DFT results

1. PbSi5 (C2/m), +2.4% biaxial strain in the (001) plane: PET-OMAD-S (machine-learned potential) lowest optical phonon at the zone centre (negative if imaginary) 43.82 cm⁻¹
2. C10H17Cl3CuN4O (P-1): r²SCAN+rVV10 volume 11 Å³/atom
3. gaudefroyite (Ca₄Mn₃O₃(BO₃)₃(CO₃)): r²SCAN+U shifted to the HSE06 gap onset of direct absorption at 1 per μm 3.56 eV, calculated onset above band gap 0.22 eV, onset of direct absorption at 10 per μm 4.04 eV, direct absorption at 589 nm 0.00 per μm, efficiency of an ideal solar cell 0.5 μm thick by direct absorption 1.0 %
4. tetragonal Zr₄PtCu (P4/mmm): r2SCAN states at the Fermi level per eV per atom of its element (Zr 4d) 0.64, states at the Fermi level per eV per atom of its element (Pt 5d) 0.29, states at the Fermi level per eV per atom of its element (Cu 3d) 0.13
5. CuAl3As2Se2 (P-4m2), Se on As's site, in the growth that favours it most: r²SCAN with HSE06 band edges (remark: further charges may be stable) formation energy with Fermi level at valence band top (charge +1) -0.26 eV, formation energy with Fermi level at valence band top (charge -1) 3.63 eV
6. hexagonal WO₃ (P6): r²SCAN+U calculated least direct gap 2.73 eV; vs experimental value: WO3 (P21/c): smallest direct gap = 3.5 eV (direct optical gap, photoelectrochemical)
7. tetragonal ScCo₂NiB (P4/mmm): r2SCAN field gradient Vzz (B) -0.02 ×10²¹ V/m²
8. tetragonal scheelite BiVO4 (I41/a), interstitial Bi, in the growth that favours it most: r²SCAN with HSE06 band edges formation energy with Fermi level in mid gap 2.08 eV